At the r²SCAN+U shifted to the HSE06 gap level, MnNbVO6 (Pca21) shows a calculated blueshift of the absorption onset from the bandgap of 0.20 eV, a threshold energy for direct absorption of 10 per micrometer of 2.49 eV, an α_dir(589 nm) of 0.00 per μm and a photovoltaic efficiency limit of a 0.5 μm film from direct optical transitions of 14.9 %.
At the r²SCAN level, tetragonal Rb₂CuHgF₆ (I4/mmm, #139) shows a DOS effective mass md* of the conduction band of 1.6 mₑ, a conduction band effective density of states Nc at 300 K of 4.9e+19 cm⁻³, an energy of the next same-spin conduction band above the lowest conduction band of 2.17 eV, an energy of the opposite-spin conduction band minimum above the CBM of 0.68 eV, a hole effective mass of 2.7 mₑ and a density of states effective mass of holes of 2.0 mₑ.
According to MACE-MPA-0+D3(BJ) (machine-learned potential), Bi substituting for Pt in Zr2PtS6 (P-3m1) (1 in 4) has an energy of substitution of 0.9 eV.
According to r²SCAN+rVV10, amorphous Si₀.₉₃₅N₀.₀₆₅:H (23 at.% H, mass density 2.195 g cm⁻³) (remark: a learned potential made the glass) has a minimum thermal conductivity at 300 K (Cahill-Pohl model) of 1.1 W/(m K), a κ_min (Cahill-Pohl, high-T limit) of 1.3 W/(m K), a longitudinal sound velocity of 7.03 km/s and a transverse elastic wave velocity of 4.04 km/s.
According to r²SCAN+rVV10, Ce3BiTe2 (P-3m1) has a formation energy of -1.5 eV/atom.
At the r²SCAN+SOC level, electron carriers in cubic Be₄TeO₇ (F4̄3m, #216) shows a maximum power factor per unit relaxation time (PF/τ) at 300 K of 2.4 ×10¹⁰ W/(m K² s), a maximum power factor per unit relaxation time (PF/τ) at 600 K of 6.7 ×10¹⁰ W/(m K² s) and a maximum power factor per unit relaxation time (PF/τ) at 900 K of 12 ×10¹⁰ W/(m K² s).
According to r²SCAN, LaMg4Cu (Pmma) has a free-carrier plasma energy without interband screening of 3.37 eV, a smallest eigenvalue of the unscreened plasma frequency tensor of 2.47 eV, a lowest bulk plasmon energy of 10.96 eV, a −ε1/ε2 at 633 nm of 0.67, a solar absorptivity of the opaque material of 32 % and a luminous transmittance T_lum for a 10 nm thin film of 24 %.
According to r²SCAN with HSE06 band edges, monoclinic CdPtGeO₅ (C2/c, #15) has a p-type pinning level above the valence band edge of -1.34 eV and an n-type doping limit (E_CBM − EF) of 0.84 eV.